r²SCAN+rVV10 gives K2CdI2Br2 in Ama2 a computed SOC-corrected minimum direct gap of 3.45 eV.
r²SCAN predicts that AsB2NbTa2 in No. 38 (on the lattice of Ta2NbAsP2) (remark: without LO-TO splitting) has a highest phonon wavenumber at q = 0 (without LO–TO splitting) of 433 cm⁻¹.
r²SCAN+U predicts that SrBiFeO4 in P21/m has a nearest-neighbour bond length d(Fe–O) of 1.83 Å, a nearest-neighbour bond length d(Bi–O) of 2.11 Å and a nearest-neighbour bond length d(Sr–O) of 2.40 Å.
r²SCAN+rVV10 gives Ge3SeTe2 in No. 156 a density ρ of 5.95 g cm⁻³, a formation energy with respect to competing phases of 45 meV per atom and an E_coh per atom of 3.40 eV atom⁻¹.
r²SCAN predicts that the La-Ag compound La5Ag in No. 8 has a nearest-neighbour bond length d(La–Ag) of 3.20 Å and a La–La nearest-neighbor distance of 3.58 Å.
r²SCAN+rVV10 with HSE06 band edges gives a RuAl(110)/Ta3N5(011) stack an electron injection barrier of 0.32 eV.
r²SCAN predicts that electron self-trapping in NaPrO2 (sodium praseodymium oxide) in No. 141 (remark: no self-trapped carrier was found) has an energy gain of the trapped state over the delocalized state of 0.00 eV.
r²SCAN predicts that La6Ni23 in Fm-3m has a modulus of rigidity (G) of 19 GPa and a Young's modulus of 54 GPa.
r²SCAN+rVV10 predicts that C10H14B2Cl4MnN2O4 in P-1 has a conduction-band effective mass at 12° from [1−10] of 2.4 m_0, a conduction-band effective mass at 28° from [110] of 3.3 m_0 and an effective electron mass along c* of 46 m_0.
r²SCAN gives TlInO2 in R-3m a CBM effective mass of 0.27 m_0.
r²SCAN gives Y2HfO5 in Pnma (at 300 K) a κ_L along a of 4.1 W/m·K, a b-axis lattice thermal conductivity of 9.0 W/m·K and a lattice thermal conductivity κ_l in the c direction of 4.8 W/m·K.
PET-OMat-S (machine-learned potential) gives AgCu2Al4 in Cmmm a cell volume per atom of 15.6 Å³ per atom.